With SevenNet-l3i5 (machine-learned potential), we obtain for Ag6BiNi3Sn2 [P3m1] a volume of 18 Å³/atom.
With r²SCAN, we obtain for Ca5LaGa6 [Cmmm] an elastic constant (C44) of 42.9 GPa, an elastic constant (C55) of 43.8 GPa and an elastic constant (C66) of 14.4 GPa.